{"formula": "monoclinic Ba2 Ca1 Pb1 Se4", "sg": "P2/m", "xc": "MACE-MPA-0 (machine-learned potential)", "volume of the conventional unit cell [Å³]": 261.7, "number of formula units Z": 1}
{"formula": "rhombohedral Ga1 S1", "sg": "R-3m", "xc": "PBEsol+D3(BJ)", "volume of the conventional unit cell (hexagonal axes) [Å³]": 247.6, "number of atoms in the cell": 12}
{"formula": "monoclinic Ac1 K1 S3 Zn1", "sg": "P2_1/m", "xc": "r2SCAN+rVV10", "unit cell volume [Å³]": 348.4, "number of formula units Z": 2}
{"formula": "hexagonal Ga1 Zn5", "sg": "P-6m2", "xc": "r2SCAN meta-GGA", "unit-cell volume (Z = 1) [Å³]": 89.79}
{"formula": "monoclinic C1 N2 Nb2 Ta1", "sg": "C2", "xc": "DFT-LDA", "unit cell volume (Z = 2) [Å³]": 128.1, "volume per atom [Å³]": 10.68}
{"formula": "tetragonal Al1 La1 N1 Y2", "sg": "P4/mmm", "xc": "PET-OMAD-S (machine-learned potential)", "unit cell volume (5 atoms) [Å³]": 114.0}
{"formula": "hexagonal Ba1 O3 Zr1", "sg": "P6_3/mmc", "xc": "MACE-MPA-0 (machine-learned potential)", "volume of the conventional unit cell [Å³]": 179.9, "number of formula units Z": 2}
{"formula": "monoclinic Al1 O8 Te2 V1", "sg": "P2_1/c", "xc": "MS2", "volume of the conventional unit cell (48 atoms) [Å³]": 623.5, "volume per atom [Å³]": 12.99}
{"formula": "triclinic Br3 Cu2 I3 Te1", "sg": "P1", "xc": "rVV10", "volume of the conventional unit cell (Z = 1) [Å³]": 289.9}
{"formula": "orthorhombic Hg1 Se1", "sg": "Cmc2_1", "xc": "HISS", "volume of the unit cell [Å³]": 230.8, "number of atoms in the cell": 8}
{"formula": "orthorhombic Al1 Ga2 P3", "sg": "Cmc2_1", "xc": "GFN1-xTB (tight binding)", "conventional cell volume (Z = 4) [Å³]": 530.6, "volume per atom [Å³]": 22.11}
{"formula": "Ag2AlBTe3Se", "sg": "P1", "xc": "PET-OMAD-S (machine-learned potential)", "unit cell volume [Å³]": 202.7, "number of formula units Z": 1}
{"formula": "anatase TiO2", "xc": "optB88-vdW", "unit cell volume [Å³]": 139.3, "number of formula units Z": 4}
{"formula": "orthorhombic Ga2Se3", "sg": "Imm2", "xc": "r2SCAN meta-GGA", "conventional cell volume [Å³]": 253.1, "number of formula units Z": 2}
{"formula": "tetragonal Al1 Mo1 Pd6", "sg": "P4/mmm", "xc": "EAM (force field)", "cell volume V [Å³]": 122.9, "number of atoms in the cell": 8, "volume per atom [Å³]": 15.36}
{"formula": "rhombohedral Mo4 Ta3", "sg": "R3m", "xc": "MS2", "unit cell volume (hexagonal axes, Z = 3) [Å³]": 342.9}
{"formula": "Sc3TiCo16Au4", "sg": "P-43m", "xc": "SevenNet-0 (machine-learned potential)", "volume of the conventional unit cell [Å³]": 321.0, "number of atoms in the cell": 24, "volume per atom [Å³]": 13.37}
{"formula": "monoclinic Li2 P2 Se6", "sg": "C2/m", "xc": "r2SCAN meta-GGA", "unit-cell volume (Z = 2) [Å³]": 484.2}
{"formula": "InGeGaTe3", "sg": "C2", "xc": "r2SCAN+rVV10", "conventional cell volume (Z = 2) [Å³]": 322.4}
{"formula": "Li2MgHgF6", "sg": "P4/mmm", "xc": "r2SCAN+D3(BJ)", "volume of the conventional unit cell (10 atoms) [Å³]": 152.6}
{"formula": "BaFe2C2", "sg": "I4/mmm", "xc": "PET-OMat-S (machine-learned potential)", "cell volume (10 atoms) [Å³]": 141.6}
{"formula": "cubic Al7 Cu24 Ti1", "sg": "Fm-3m", "xc": "r2SCAN meta-GGA", "unit cell volume (Z = 4) [Å³]": 1556, "volume per atom [Å³]": 12.16}
{"formula": "CaVMn2O7", "sg": "Pmmn", "xc": "PBE+U", "conventional cell volume [Å³]": 293.7, "number of atoms in the cell": 22}
{"formula": "monoclinic Mo1 N4 Si1 Zn2", "sg": "Cm", "xc": "r2SCAN meta-GGA", "unit cell volume [Å³]": 497.8, "number of formula units Z": 6}
{"formula": "cubic Hf1 Pt1 Sn1", "sg": "F-43m", "xc": "r2SCAN+rVV10", "unit-cell volume (12 atoms) [Å³]": 252.8, "volume per atom [Å³]": 21.07}
{"formula": "tetragonal C1 N1 Zr2", "sg": "P4/mmm", "xc": "DFT (PBEsol)", "volume of the conventional unit cell (4 atoms) [Å³]": 48.99}
{"formula": "perovskite Ti3AlC", "xc": "TPSS", "volume of the conventional unit cell (5 atoms) [Å³]": 72.34}
{"formula": "monoclinic In3 Ni2 Sr3", "sg": "C2/m", "xc": "r2SCAN meta-GGA", "volume of the conventional unit cell [Å³]": 434.7, "number of atoms in the cell": 16}
{"formula": "rhombohedral ordered Mo0.25W0.75", "sg": "R-3m", "xc": "PET-OMAD-S (machine-learned potential)", "unit cell volume (hexagonal axes, 12 atoms) [Å³]": 187.5, "volume per atom [Å³]": 15.62}
{"formula": "cubic Pt1 Th1 Zr1", "sg": "F-43m", "xc": "r2SCAN meta-GGA", "volume of the unit cell [Å³]": 321.4, "number of formula units Z": 4, "volume per atom [Å³]": 26.78}
{"formula": "rhombohedral As1 B1 Ga1 P1", "sg": "R3m", "xc": "DFT (PBEsol)", "cell volume V (hexagonal axes, 12 atoms) [Å³]": 201.3}
{"formula": "rocksalt EuTe", "xc": "r2SCAN+rVV10", "unit-cell volume [Å³]": 275.5, "number of atoms in the cell": 8}